First-principles data

According to r2SCAN, Hf₂VTiN₄ (#25) (remark: another spin order may be lower) has a net magnetic moment of 1.78 μB/formula unit.